First-principles data

Compound & Symmetry & Case & Method & Remark & Result \\
\hline
alpha-quartz SiO2 & P3221 & S on O's site next to a vacancy of Si & r²SCAN & the host may rearrange around v_Si(-2) & binding energy (positive if they attract) (S_O(0) + v_Si(-2) → S_O–v_Si(-2)) 4.40 eV \\
α-quartz GeO$_2$ & - & F–Y complex (F$_\text{O}$–Y$_\text{Ge}$) & HSE & the host may rearrange around F_O–Y_Ge(+2); Y_Ge can rearrange into a lower defect; the host may rearrange around Y_Ge(+2); a lower state of Y_Ge(+2) may be missing & binding energy (positive if they attract) (Fermi level at the host's own trapped hole's level) 0.40 eV \\
MgO & Fm-3m & N on O's site next to interstitial H & HSE & - & binding energy (positive if they attract) (Fermi level at mid-gap) 2.55 eV; binding energy (positive if they attract) (Fermi level at the conduction band's bottom) -0.33 eV; binding energy (positive if they attract) (between neutral defects) 5.62 eV \\
wurtzite GaN & P63mc & Al on Ga's site next to Al on Ga's site & HSE & - & binding energy (positive if they attract) (Fermi level at the valence band's top) -0.01 eV; binding energy (positive if they attract) (Fermi level at mid-gap) -0.01 eV; binding energy (positive if they attract) (Fermi level at the conduction band's bottom) -0.01 eV; binding energy (positive if they attract) (between neutral defects) -0.01 eV \\
CuAu-I ordered InGaAs$_2$ & - & C–Si complex (C$_\text{As}$–Si$_\text{In}$), long-range-ordered alloy & HSE & C_As–Si_In(0) can rearrange into a lower defect & binding energy (positive if they attract) (Fermi level at the valence band's top) 0.36 eV; binding energy (positive if they attract) (Fermi level at mid-gap) 0.36 eV; binding energy (positive if they attract) (Fermi level at the conduction band's bottom) 0.36 eV; binding energy (positive if they attract) (between neutral defects) 0.99 eV \\
zinc-blende ZnTe & - & P–P complex (P$_\text{Te}$–P$_\text{Te}$) & HSE & - & binding energy (positive if they attract) (Fermi level at the valence band's top) 0.29 eV; binding energy (positive if they attract) (Fermi level at mid-gap) -0.36 eV; binding energy (positive if they attract) (Fermi level at the conduction band's bottom) -0.36 eV; binding energy (positive if they attract) (between neutral defects) 0.11 eV \\
wurtzite ZnO & - & N–S complex (N$_\text{O}$–S$_\text{O}$) & PBE0 & N_O–S_O can rearrange into a lower defect & binding energy (positive if they attract) (N_O(+2) + S_O(0) → N_O–S_O(+2)) 1.07 eV; binding energy (positive if they attract) (N_O(+1) + S_O(0) → N_O–S_O(+1)) 0.82 eV; binding energy (positive if they attract) (N_O(0) + S_O(0) → N_O–S_O(0)) 0.23 eV; binding energy (positive if they attract) (N_O(-1) + S_O(0) → N_O–S_O(-1)) 0.01 eV \\
wurtzite AlN & P6$_3$mc & Hf–Si complex (Hf$_\text{Al}$–Si$_\text{Al}$) & HSE & the host may rearrange around Hf_Al–Si_Al(-2) & binding energy (positive if they attract) (Fermi level at the conduction band's bottom) 1.66 eV \\
θ-Al2O3 & C2/m & Mg on Al's site next to Si on Al's site & PBE0 & - & binding energy (positive if they attract) (Mg_Al(0) + Si_Al(+1) → Mg_Al–Si_Al(+1)) 0.22 eV; binding energy (positive if they attract) (Mg_Al(-1) + Si_Al(+1) → Mg_Al–Si_Al(0)) 0.63 eV; binding energy (positive if they attract) (Mg_Al(-1) + Si_Al(-1) → Mg_Al–Si_Al(-2)) -0.03 eV \\
zircon-type HfSiO$_4$ & - & La–Ti complex (La$_\text{Hf}$–Ti$_\text{Hf}$) & r²SCAN & - & binding energy (positive if they attract) (La_Hf(+1) + Ti_Hf(0) → La_Hf–Ti_Hf(+1)) 0.21 eV; binding energy (positive if they attract) (La_Hf(0) + Ti_Hf(0) → La_Hf–Ti_Hf(0)) 0.21 eV; binding energy (positive if they attract) (La_Hf(-1) + Ti_Hf(0) → La_Hf–Ti_Hf(-1)) 0.06 eV; binding energy (positive if they attract) (La_Hf(-1) + Ti_Hf(-1) → La_Hf–Ti_Hf(-2)) -0.22 eV; binding energy (positive if they attract) (La_Hf(-1) + Ti_Hf(-2) → La_Hf–Ti_Hf(-3)) -0.43 eV \\
beta-Ga$_2$O$_3$ & - & Ca–Fe complex (Ca$_\text{Ga}$–Fe$_\text{Ga}$) & PBE0 & - & binding energy (positive if they attract) (Ca_Ga(0) + Fe_Ga(+1) → Ca_Ga–Fe_Ga(+1)) 0.56 eV; binding energy (positive if they attract) (Ca_Ga(0) + Fe_Ga(0) → Ca_Ga–Fe_Ga(0)) 0.58 eV; binding energy (positive if they attract) (Ca_Ga(-1) + Fe_Ga(0) → Ca_Ga–Fe_Ga(-1)) 0.07 eV \\
zinc-blende BN & - & O–H complex (O$_\text{N}$–H$_\text{i}$) & HSE & - & binding energy (positive if they attract) (O_N(+1) + H_i(+1) → O_N–H_i(+2)) -0.64 eV; binding energy (positive if they attract) (O_N(+1) + H_i(-1) → O_N–H_i(0)) 2.31 eV \\